First-principles data

According to r2SCAN+U, Ni₇(TeO₃)₆Cl₂ (R3̄) has a maximum local moment m_max of 1.70 μ_B, a magnetisation μ0M of 0.00 T and an energy by which FM order is favored over the best competing order of -2 meV per magnetic atom.
At the DFT (r2SCAN) level, Ba₃Sr₂Ca₄ (C2/m) shows a Ba 5d partial density of states at the Fermi level per eV per Ba atom of 0.89, a Sr 4d partial density of states at the Fermi level per eV per Sr atom of 0.77 and a Ca 3d partial density of states at the Fermi level per eV per Ca atom of 0.45.
According to HSE03, YTiPt₆ (P4/mmm) (+1.12% shear strain between [110] and [001]) has a density of states within about 0.2 eV of the Fermi energy of 0.364 states/eV per atom, a strain energy per atom of 0.703 meV per atom and a shearing stress (τ) of 1.265 GPa.
At the DFT (r2SCAN) level, Zr₅Ga₃ (P6₃/mcm) shows a NN Zr–Ga separation of 2.77 angstrom.